First-principles data

Formula; Space group; System; Theory; Lowest zone-center optical phonon frequency (negative if imaginary) [cm^-1]
MgBeSi2P4; I-4; -; PET-OMAD-S (machine-learned potential); 130.7
ordered Mg0.5Hg0.5Te; Pmn21; 2 GPa; HSE06 hybrid DFT; 21.22